Computed values

[r2SCAN+rVV10] MgAl(HPO4)(PO4)·2H2O (P2_1): volume of the conventional unit cell (38 atoms) = 366.3 Å³
[SevenNet-0 (machine-learned potential)] fcc Ag: volume of the conventional unit cell (4 atoms) = 72.37 Å³